hexagonal Al2Rh3La (space group P6/mmm) by PBEsol => cell volume V 102.6 Å³, number of formula units Z 1
rhombohedral Al4PdNi3 (space group R3) by r²SCAN => cell volume V (hexagonal axes, Z = 3) 303.2 Å³
orthorhombic MoNbTi2Si4 (space group Pmm2) by PET-OMat-S (machine-learned potential) => cell volume V 122.6 Å³, number of atoms in the cell 8
rhombohedral CdSiS3 (space group R-3) by PBEsol => cell volume V (hexagonal axes) 557.8 Å³, number of formula units Z 6
trigonal Sn3Ge4C (space group P3m1) by HSE06 => cell volume V 191.5 Å³, number of atoms in the cell 8, volume per atom 23.93 Å³
tetragonal WZrTe8 (space group P422) by PET-OMat-S (machine-learned potential) => cell volume V (10 atoms) 303.3 Å³
KHCl2 (space group R-3m) by r²SCAN => cell volume V (hexagonal axes) 368.8 Å³, number of formula units Z 3, volume per atom 30.73 Å³
tetragonal ZnMgTe2 (space group P-4m2) by PBEsol => cell volume V 122.5 Å³, number of atoms in the cell 4